Simulation summary

With DFT-r2SCAN, we obtain for SrCu<sub>6</sub>Ge<sub>2</sub> (space group P4/mmm, No. 123) an E<sub>form</sub> of -0.17 eV/atom.

With DFT-r2SCAN, we obtain for FeRu<sub>2</sub>Al<sub>3</sub> (space group P4/mmm, No. 123) a R at λ = 450 nm of 46 %, a R at λ = 550 nm of 50 %, a R at λ = 633 nm of 50 % and a R at λ = 650 nm of 50 %.

Calculations on Sr2CaGaN3 (space group P4/mmm) with RPA@r2SCAN yield an E<sub>form</sub> of -0.67 eV/atom.

Calculations on AgPd<sub>2</sub>AuF<sub>8</sub> (space group P-1, No. 2) with r2SCAN+rVV10 yield an in-plane conduction-band effective mass of 20 m0, an electron effective mass m<sub>n</sub>* (density of states) of 15 m0, an effective conduction band density of states (300 K) of 1.5e+21 per cm³, an energy separation to the next conduction band of the same spin of 0.64 eV, an effective mass of a hole (m*<sub>h</sub>) of 4.6 m0 and a m<sub>h</sub>* (∥ layers) of 5.5 m0.

With DFT-r2SCAN, we obtain for LaAl<sub>3</sub>Ge<sub>3</sub> (space group R-3, No. 148) an absorptive part of the interband relative permittivity at 3 eV of 22 and an absorptive part of the interband relative permittivity at 5 eV of 10.

Calculations on the Al<sub>Sn</sub> defect in spinel Sn<sub>3</sub>N<sub>4</sub> (space group Fd-3m, No. 227) (16d: 0.5, 0.5, 0.5) with r2SCAN with HSE06 band edges (remark: further charges may be stable) yield an unpaired electron count at charge 0 of 1 and an unpaired electron count at charge -1 of 0.00.

Calculations on ZrO2 (space group Pca21) with revTPSS yield a m<sub>h</sub>* (harmonic average over directions) of 1.927 m0.

Calculations on KTaS<sub>4</sub> (space group C2/c, No. 15) with r2SCAN+rVV10 yield a ∂E<sub>g</sub>/∂p of -95.7 meV/GPa, a calculated band gap volume deformation potential of 1.48 eV and a B of 15.5 GPa.

With r2SCAN+rVV10, we obtain for TaV<sub>2</sub>Se<sub>4</sub>S<sub>2</sub> (space group P3m1, No. 156) a saturation magnetic polarisation J<sub>s</sub> of 0.043 T and a P(E<sub>F</sub>) of -50 %.

With r2SCAN+rVV10, we obtain for LaAsTe (101) (space group Pnma, No. 62) (LaTe-terminated, with Te beneath, from the bulk band edges) a surface EA of 3.86 eV.

Calculations on Cu<sub>6</sub>TaVTe<sub>8</sub> (space group P-4m2, No. 115) with PET-OMat-S (machine-learned potential) yield a lowest optical-branch frequency at the BZ center (negative for an imaginary mode) of 36.40 cm-1, an isotropic average of the lattice thermal conductivity tensor at 300 K of 4.482 W/m·K, a phonon thermal conductivity perpendicular to the c-axis at 300 K of 4.375 W/m·K, a c-axis lattice thermal conductivity at 300 K of 4.696 W/m·K and an isotopically pure lattice thermal conductivity κ<sub>pure</sub> at 300 K, averaged over x, y and z of 4.536 W/m·K.

Calculations on Ag<sub>6</sub>In (space group C2/m, No. 12) with DFT-r2SCAN yield an E<sub>form</sub> of -0.03 eV/atom.

With DFT-r2SCAN, we obtain for Y<sub>2</sub>V<sub>4</sub>Fe<sub>3</sub>C<sub>3</sub> (space group C2/c, No. 15) a density of states at the Fermi energy of 0.57 per eV per atom.

Calculations on Y<sub>4</sub>Au<sub>2</sub>Zn (space group R-3m, No. 166) with DFT-r2SCAN yield a density of states at the Fermi energy of 0.58 per eV per atom.

With DFT-r2SCAN, we obtain for Ca<sub>3</sub>Cu<sub>2</sub>O<sub>4</sub>Cl<sub>2</sub> (space group I4/mmm, No. 139) an average vibrational frequency of the calcium atoms of 194 cm-1, an average vibrational frequency of the copper atoms of 229 cm-1, an average vibrational frequency of the oxygen atoms of 377 cm-1 and an average vibrational frequency of the chlorine atoms of 155 cm-1.

With DFT-r2SCAN, we obtain for Y<sub>2</sub>Zn<sub>3</sub>Ge (space group Pmm2, No. 25) an E<sub>form</sub> of -0.58 eV/atom.

With r2SCAN+U, we obtain for Sr<sub>3</sub>CoTi<sub>2</sub>O<sub>9</sub> (space group P-3m1, No. 164) a V/N of 11.5 Å^3/atom.

Calculations on LiAlSe₂ (space group #33) with diffusion Monte Carlo on cohesion (with LDA's fixed nodes, against r2SCAN+rVV10) yield a DMC correction to E<sub>coh</sub> of -0.04 eV/atom.

Calculations on Sc10Ge3Te3 (space group P-62m) with DFT-r2SCAN yield a n(Te 5s) per atom summed over filled states of 1.6, a Te 5s-band center vs. E<sub>F</sub> (occupied states) of -13.22 eV, a n(Te 5p) per atom summed over filled states of 4.4 and a Te 5p-band center vs. E<sub>F</sub> (occupied states) of -5.01 eV.

With MACE-MPA-0 (machine-learned potential), we obtain for RbCl<sub>2</sub> (space group I4/mmm, No. 139) a lowest optical-branch frequency at the BZ center (negative for an imaginary mode) of 36.63 cm-1.

Calculations on TmH<sub>3</sub> (space group P-3c1, No. 165) with DFT-HSE06 yield a S (undoped, τ ∝ 1/DOS, 300 K) of 66 μV/K, a S (undoped, τ ∝ 1/DOS, 600 K) of 51 μV/K and a S (undoped, τ ∝ 1/DOS, 900 K) of 44 μV/K.

With r2SCAN+rVV10 with HSE06 band edges, we obtain for Pnma LaGaO3(110) on P63/mmc MoSe2(0001) a valence-band edge of the film above that of the substrate of -1.83 eV and a conduction-band edge of the film above that of the substrate of 2.27 eV.

Calculations on La4AuAl12 (space group Im-3m) with DFT-r2SCAN yield a plasma frequency of 3.46 eV, an rms band velocity at the Fermi level of 5.27 ×10⁵ m/s and a ρ·λ of 23.2 ×10⁻¹⁶ Ω m².

Calculations on Sr2Ni9Ge (space group Cmmm) with DFT-r2SCAN yield a plasma frequency of 2.98 eV, an rms band velocity at the Fermi level of 2.63 ×10⁵ m/s, a ρ·λ of 16.4 ×10⁻¹⁶ Ω m², a minimum plasma frequency of 2.70 eV, a maximum plasma frequency of 3.43 eV and a product of resistivity and electron mean free path along the most favourable axis of 13.4 ×10⁻¹⁶ Ω m².

Calculations on NaTa<sub>3</sub>N<sub>5</sub> (space group Cmcm, No. 63) with DFT-r2SCAN yield a density of states at the Fermi energy of 0.26 per eV per atom.

With DFT-r2SCAN, we obtain for CaIr<sub>4</sub>Ge<sub>2</sub> (space group P4<sub>2</sub>/mnm, No. 136) a density of states at the Fermi energy of 0.36 per eV per atom.

With rVV10, we obtain for Sc<sub>2</sub>GeTe<sub>4</sub> (space group R-3m, No. 166) (remark: without LO-TO splitting) a highest optical phonon frequency at Γ of 226 cm-1.

Calculations on the O<sub>F</sub> defect in ZnWO<sub>3</sub>F<sub>2</sub> (space group Cmcm, No. 63) with r2SCAN with HSE06 band edges yield an unpaired electron count at charge +1 of 2, an unpaired electron count at charge 0 of 1 and an unpaired electron count at charge -1 of 0.00.

Calculations on CdS (space group R3m) with r2SCAN+rVV10 yield a phonon free energy at 50 K of 31 meV atom⁻¹, a phonon free energy at 100 K of 25 meV atom⁻¹, a phonon free energy at 200 K of 3 meV atom⁻¹, a phonon free energy at 298 K of -30 meV atom⁻¹, a phonon free energy at 600 K of -174 meV atom⁻¹ and a phonon free energy at 1000 K of -424 meV atom⁻¹.

With DFT-r2SCAN, we obtain for In<sub>5</sub>GaAs<sub>6</sub> (space group P-4m2, No. 115) (remark: doubtful) an isotropic average of the lattice thermal conductivity tensor at 300 K of 16.09 W/m·K, a c-axis lattice thermal conductivity at 300 K of 13.38 W/m·K and an isotopically pure lattice thermal conductivity κ<sub>pure</sub> at 300 K, averaged over x, y and z of 16.13 W/m·K.

Calculations on the Al<sub>Si</sub>–O<sub>i</sub> center in beta-Si<sub>3</sub>N<sub>4</sub> with DFT-HSE06 yield a charge-state transition level (0/+) referenced to the VBM of 0.06 eV, a donor ionization energy (0/+) of 5.71 eV, an acceptor ionization energy (-/0) of 0.71 eV and a charge-state transition level (-/0) under the CBM of 5.06 eV.

With r2SCAN+U+rVV10, we obtain for FeAsO<sub>4</sub> (010) (space group Pnma, No. 62) a γ<sub>surf</sub> of 0.63 J m-2.